DFT results

Task: estimate the optB88-vdW result for alpha-Cr.
Answer: spin moment of Cr 0.95 μB
As measured, it has an ordered moment of 0.6 μB (for Cr, bulk).

Task: estimate the HSEsol result for Cr3B4 (#71).
Answer: spin moment of Cr 2.18 μB